r²SCAN + spin-orbit coupling run on Sr2PbO4-type Cd2SnO4, holes in the valence band (remark: The undoped crystal's own electrons and holes change the coefficient by 10 μV/K or more up to 10¹⁸ per cm³ at 900 K, and the second set's often at heavier doping and lower temperature too. Those values hang on the gap, and on giving electrons and holes the same relaxation time. r2SCAN usually makes a gap too narrow. HSE06 gives these bands a gap of 2.05 eV) finished: Seebeck coefficient S at T = 900 K and doping concentration 1e+18 cm⁻³ = 486 uV/K, Seebeck coefficient S at T = 900 K and doping concentration 1e+19 cm⁻³ = 643 uV/K, Seebeck coefficient S at T = 900 K and doping concentration 1e+20 cm⁻³ = 450 uV/K, Seebeck coefficient S at T = 900 K and doping concentration 1e+21 cm⁻³ = 252 uV/K
HSE06 + spin-orbit coupling run on HfS2 [Fd-3m, no. 227], n-type conduction finished: Seebeck coefficient S at T = 900 K and doping concentration 1e+18 cm⁻³ = -574 uV/K, Seebeck coefficient S at T = 900 K and doping concentration 1e+19 cm⁻³ = -377 uV/K, Seebeck coefficient S at T = 900 K and doping concentration 1e+20 cm⁻³ = -192 uV/K, Seebeck coefficient S at T = 900 K and doping concentration 1e+21 cm⁻³ = -70 uV/K
HSE06 + spin-orbit coupling run on ordered Mg0.5Cd0.5Se0.5S0.5 [R3m, no. 160], n-type conduction finished: Seebeck coefficient S at T = 900 K and doping concentration 1e+18 cm⁻³ = -424 uV/K, Seebeck coefficient S at T = 900 K and doping concentration 1e+19 cm⁻³ = -232 uV/K, Seebeck coefficient S at T = 900 K and doping concentration 1e+20 cm⁻³ = -84 uV/K
r²SCAN + spin-orbit coupling run on TeSe2 [P2_1, no. 4], holes in the valence band (remark: The undoped crystal's own electrons and holes change the coefficient by 10 μV/K or more up to 10¹⁸ per cm³ at 900 K, and the second set's often at heavier doping and lower temperature too. Those values hang on the gap, and on giving electrons and holes the same relaxation time. r2SCAN usually makes a gap too narrow. HSE06 gives these bands a gap of 1.25 eV) finished: Seebeck coefficient S at T = 900 K and doping concentration 1e+18 cm⁻³ = 450 uV/K, Seebeck coefficient S at T = 900 K and doping concentration 1e+19 cm⁻³ = 446 uV/K, Seebeck coefficient S at T = 900 K and doping concentration 1e+20 cm⁻³ = 257 uV/K, Seebeck coefficient S at T = 900 K and doping concentration 1e+21 cm⁻³ = 91 uV/K
r²SCAN + spin-orbit coupling run on Ag2BeSiSe4 [I-4, no. 82], n-type conduction finished: Seebeck coefficient S at T = 900 K and doping concentration 1e+18 cm⁻³ = -424 uV/K, Seebeck coefficient S at T = 900 K and doping concentration 1e+19 cm⁻³ = -235 uV/K, Seebeck coefficient S at T = 900 K and doping concentration 1e+20 cm⁻³ = -106 uV/K
HSE06 + spin-orbit coupling run on TaVO5 [Pnma, no. 62], n-type conduction finished: Seebeck coefficient S at T = 900 K and doping concentration 1e+18 cm⁻³ = -631 uV/K, Seebeck coefficient S at T = 900 K and doping concentration 1e+19 cm⁻³ = -434 uV/K, Seebeck coefficient S at T = 900 K and doping concentration 1e+20 cm⁻³ = -245 uV/K, Seebeck coefficient S at T = 900 K and doping concentration 1e+21 cm⁻³ = -96 uV/K
HSE06 + spin-orbit coupling run on YAgSeS [P2_1, no. 4], n-type conduction finished: Seebeck coefficient S at T = 900 K and doping concentration 1e+18 cm⁻³ = -595 uV/K, Seebeck coefficient S at T = 900 K and doping concentration 1e+19 cm⁻³ = -400 uV/K, Seebeck coefficient S at T = 900 K and doping concentration 1e+20 cm⁻³ = -231 uV/K, Seebeck coefficient S at T = 900 K and doping concentration 1e+21 cm⁻³ = -132 uV/K
HSE06 + spin-orbit coupling run on Cd2P3I [C2/c, no. 15], n-type conduction finished: Seebeck coefficient S at T = 900 K and doping concentration 1e+18 cm⁻³ = -559 uV/K, Seebeck coefficient S at T = 900 K and doping concentration 1e+19 cm⁻³ = -363 uV/K, Seebeck coefficient S at T = 900 K and doping concentration 1e+20 cm⁻³ = -186 uV/K, Seebeck coefficient S at T = 900 K and doping concentration 1e+21 cm⁻³ = -94 uV/K
r²SCAN + spin-orbit coupling run on ordered Ba0.25Sr0.75TiO3 [P4/mmm, no. 123], holes in the valence band finished: Seebeck coefficient S at T = 900 K and doping concentration 1e+18 cm⁻³ = 846 uV/K, Seebeck coefficient S at T = 900 K and doping concentration 1e+19 cm⁻³ = 648 uV/K, Seebeck coefficient S at T = 900 K and doping concentration 1e+20 cm⁻³ = 450 uV/K, Seebeck coefficient S at T = 900 K and doping concentration 1e+21 cm⁻³ = 254 uV/K
HSE06 + spin-orbit coupling run on ReNCl4 [I4, no. 79], holes in the valence band finished: Seebeck coefficient S at T = 900 K and doping concentration 1e+18 cm⁻³ = 862 uV/K, Seebeck coefficient S at T = 900 K and doping concentration 1e+19 cm⁻³ = 664 uV/K, Seebeck coefficient S at T = 900 K and doping concentration 1e+20 cm⁻³ = 466 uV/K, Seebeck coefficient S at T = 900 K and doping concentration 1e+21 cm⁻³ = 269 uV/K
HSE06 + spin-orbit coupling run on MgGaAlSe4 [I-4, no. 82], holes in the valence band finished: Seebeck coefficient S at T = 900 K and doping concentration 1e+18 cm⁻³ = 775 uV/K, Seebeck coefficient S at T = 900 K and doping concentration 1e+19 cm⁻³ = 576 uV/K, Seebeck coefficient S at T = 900 K and doping concentration 1e+20 cm⁻³ = 379 uV/K, Seebeck coefficient S at T = 900 K and doping concentration 1e+21 cm⁻³ = 190 uV/K
r²SCAN + spin-orbit coupling run on ordered AgAlSe0.5S1.5 [C2, no. 5], holes in the valence band finished: Seebeck coefficient S at T = 900 K and doping concentration 1e+18 cm⁻³ = 812 uV/K, Seebeck coefficient S at T = 900 K and doping concentration 1e+19 cm⁻³ = 614 uV/K, Seebeck coefficient S at T = 900 K and doping concentration 1e+20 cm⁻³ = 415 uV/K, Seebeck coefficient S at T = 900 K and doping concentration 1e+21 cm⁻³ = 216 uV/K
r²SCAN + spin-orbit coupling run on BaYZn3GaO7 [P6_3mc, no. 186], n-type conduction finished: Seebeck coefficient S at T = 900 K and doping concentration 1e+18 cm⁻³ = -498 uV/K, Seebeck coefficient S at T = 900 K and doping concentration 1e+19 cm⁻³ = -302 uV/K, Seebeck coefficient S at T = 900 K and doping concentration 1e+20 cm⁻³ = -130 uV/K
r²SCAN + spin-orbit coupling run on CaP [P-62m], holes (remark: The undoped crystal's own electrons and holes change the coefficient by 10 μV/K or more up to 10¹⁸ per cm³ at 600 K and up to 10¹⁹ at 900 K, and the second set's often at heavier doping and lower temperature too. Those values, of which some even have their sign reversed, hang on the gap, and on giving electrons and holes the same relaxation time. r2SCAN usually makes a gap too narrow. HSE06 gives these bands a gap of 0.97 eV) finished: Seebeck coefficient S at T = 900 K and doping concentration 1e+18 cm⁻³ = -49 uV/K, Seebeck coefficient S at T = 900 K and doping concentration 1e+19 cm⁻³ = 314 uV/K, Seebeck coefficient S at T = 900 K and doping concentration 1e+20 cm⁻³ = 232 uV/K, Seebeck coefficient S at T = 900 K and doping concentration 1e+21 cm⁻³ = 84 uV/K
HSE06 + spin-orbit coupling run on ordered CuInTe1.5S0.5 [C2, no. 5], holes in the valence band finished: Seebeck coefficient S at T = 900 K and doping concentration 1e+18 cm⁻³ = 575 uV/K, Seebeck coefficient S at T = 900 K and doping concentration 1e+19 cm⁻³ = 428 uV/K, Seebeck coefficient S at T = 900 K and doping concentration 1e+20 cm⁻³ = 244 uV/K, Seebeck coefficient S at T = 900 K and doping concentration 1e+21 cm⁻³ = 106 uV/K
r²SCAN + spin-orbit coupling run on DyNiBi [F-43m, no. 216], holes in the valence band (remark: The undoped crystal's own electrons and holes change the coefficient by 10 μV/K or more up to 10¹⁸ per cm³ at 300 K, up to 10¹⁹ at 600 K and up to 10²⁰ at 900 K, and the second set's often at heavier doping and lower temperature too. Those values, of which some even have their sign reversed, hang on the gap, and on giving electrons and holes the same relaxation time. In the DFT code and without spin-orbit coupling, HSE06 gives these bands a gap of 0.31 eV) finished: Seebeck coefficient S at T = 900 K and doping concentration 1e+18 cm⁻³ = -13 uV/K, Seebeck coefficient S at T = 900 K and doping concentration 1e+19 cm⁻³ = 20 uV/K, Seebeck coefficient S at T = 900 K and doping concentration 1e+20 cm⁻³ = 163 uV/K, Seebeck coefficient S at T = 900 K and doping concentration 1e+21 cm⁻³ = 83 uV/K
r²SCAN + spin-orbit coupling run on Zn(NO3)2·2H2O [P21/c], holes finished: Seebeck coefficient S at T = 900 K and doping concentration 1e+18 cm⁻³ = 780 uV/K, Seebeck coefficient S at T = 900 K and doping concentration 1e+19 cm⁻³ = 581 uV/K, Seebeck coefficient S at T = 900 K and doping concentration 1e+20 cm⁻³ = 383 uV/K, Seebeck coefficient S at T = 900 K and doping concentration 1e+21 cm⁻³ = 188 uV/K
r²SCAN + spin-orbit coupling run on Bi2MgHfO6 [R3, no. 146], holes in the valence band finished: Seebeck coefficient S at T = 900 K and doping concentration 1e+18 cm⁻³ = 862 uV/K, Seebeck coefficient S at T = 900 K and doping concentration 1e+19 cm⁻³ = 663 uV/K, Seebeck coefficient S at T = 900 K and doping concentration 1e+20 cm⁻³ = 464 uV/K, Seebeck coefficient S at T = 900 K and doping concentration 1e+21 cm⁻³ = 264 uV/K
HSE06 + spin-orbit coupling run on α-CsHF2 [I4/mcm, no. 140], n-type conduction finished: Seebeck coefficient S at T = 900 K and doping concentration 1e+18 cm⁻³ = -551 uV/K, Seebeck coefficient S at T = 900 K and doping concentration 1e+19 cm⁻³ = -354 uV/K, Seebeck coefficient S at T = 900 K and doping concentration 1e+20 cm⁻³ = -169 uV/K
r²SCAN + spin-orbit coupling run on CsCeCuS3 [Cmcm, no. 63], n-type conduction (remark: The undoped crystal's own electrons and holes change the coefficient by 10 μV/K or more up to 10¹⁹ per cm³ at 600 K and up to 10²⁰ at 900 K, and the second set's often at heavier doping and lower temperature too. Those values, of which some even have their sign reversed, hang on the gap, and on giving electrons and holes the same relaxation time. r2SCAN usually makes a gap too narrow; The electrons are so heavy that they may hop rather than move in bands, which the calculation assumes) finished: Seebeck coefficient S at T = 900 K and doping concentration 1e+18 cm⁻³ = 438 uV/K, Seebeck coefficient S at T = 900 K and doping concentration 1e+19 cm⁻³ = 419 uV/K, Seebeck coefficient S at T = 900 K and doping concentration 1e+21 cm⁻³ = -316 uV/K
HSE06 + spin-orbit coupling run on RbY(SeO3)Cl2 [P-1, no. 2], n-type conduction (remark: The electrons are so heavy that they may hop rather than move in bands, which the calculation assumes) finished: Seebeck coefficient S at T = 900 K and doping concentration 1e+18 cm⁻³ = -814 uV/K, Seebeck coefficient S at T = 900 K and doping concentration 1e+19 cm⁻³ = -615 uV/K, Seebeck coefficient S at T = 900 K and doping concentration 1e+20 cm⁻³ = -416 uV/K, Seebeck coefficient S at T = 900 K and doping concentration 1e+21 cm⁻³ = -212 uV/K
r²SCAN + spin-orbit coupling run on Ag3Ga(PO4)2 [C2/m], electrons finished: Seebeck coefficient S at T = 900 K and doping concentration 1e+18 cm⁻³ = -551 uV/K, Seebeck coefficient S at T = 900 K and doping concentration 1e+19 cm⁻³ = -354 uV/K, Seebeck coefficient S at T = 900 K and doping concentration 1e+20 cm⁻³ = -170 uV/K
HSE06 + spin-orbit coupling run on alpha-lithium amidoborane (LiBNH5), n-type conduction finished: Seebeck coefficient S at T = 900 K and doping concentration 1e+18 cm⁻³ = -570 uV/K, Seebeck coefficient S at T = 900 K and doping concentration 1e+19 cm⁻³ = -373 uV/K, Seebeck coefficient S at T = 900 K and doping concentration 1e+20 cm⁻³ = -186 uV/K
r²SCAN + spin-orbit coupling run on LiSrTa2O6(OH) [Ama2, no. 40], holes in the valence band finished: Seebeck coefficient S at T = 900 K and doping concentration 1e+18 cm⁻³ = 834 uV/K, Seebeck coefficient S at T = 900 K and doping concentration 1e+19 cm⁻³ = 636 uV/K, Seebeck coefficient S at T = 900 K and doping concentration 1e+20 cm⁻³ = 438 uV/K, Seebeck coefficient S at T = 900 K and doping concentration 1e+21 cm⁻³ = 246 uV/K
HSE06 + spin-orbit coupling run on C6H10N3O6PZn [P-1, no. 2], holes in the valence band (remark: The holes are so heavy that they may hop rather than move in bands, which the calculation assumes) finished: Seebeck coefficient S at T = 900 K and doping concentration 1e+18 cm⁻³ = 766 uV/K, Seebeck coefficient S at T = 900 K and doping concentration 1e+19 cm⁻³ = 568 uV/K, Seebeck coefficient S at T = 900 K and doping concentration 1e+20 cm⁻³ = 368 uV/K, Seebeck coefficient S at T = 900 K and doping concentration 1e+21 cm⁻³ = 162 uV/K
HSE06 + spin-orbit coupling run on BaZnZr2N4 [Cmcm, no. 63], holes in the valence band finished: Seebeck coefficient S at T = 900 K and doping concentration 1e+18 cm⁻³ = 745 uV/K, Seebeck coefficient S at T = 900 K and doping concentration 1e+19 cm⁻³ = 548 uV/K, Seebeck coefficient S at T = 900 K and doping concentration 1e+20 cm⁻³ = 351 uV/K, Seebeck coefficient S at T = 900 K and doping concentration 1e+21 cm⁻³ = 164 uV/K
r²SCAN + spin-orbit coupling run on NbO2 [P2_1/c, no. 14], holes in the valence band (remark: The undoped crystal's own electrons and holes change the coefficient by 10 μV/K or more up to 10¹⁸ per cm³ at 300 K, up to 10²⁰ at 600 K and up to 10²¹ at 900 K, and the second set's often at heavier doping and lower temperature too. Those values, of which some even have their sign reversed, hang on the gap, and on giving electrons and holes the same relaxation time. r2SCAN usually makes a gap too narrow. HSE06 gives these bands a gap of 0.99 eV) finished: Seebeck coefficient S at T = 900 K and doping concentration 1e+18 cm⁻³ = -148 uV/K, Seebeck coefficient S at T = 900 K and doping concentration 1e+19 cm⁻³ = -143 uV/K, Seebeck coefficient S at T = 900 K and doping concentration 1e+20 cm⁻³ = -86 uV/K, Seebeck coefficient S at T = 900 K and doping concentration 1e+21 cm⁻³ = 182 uV/K